| compound | symmetry | functional | remark | result |
|---|---|---|---|---|
| monoclinic LiAgV₂O₄F₄ | P2/c | r2SCAN with spin–orbit coupling | The holes are so heavy that they may hop rather than move in bands, which the calculation assumes | intrinsic Seebeck coefficient at 900 K -248 μV K⁻¹ |
| tetragonal Sr₂Cu₄InSn₃ | P4̄m2 | DFT (r2SCAN) | - | density of states at the Fermi level 0.40 per eV per atom |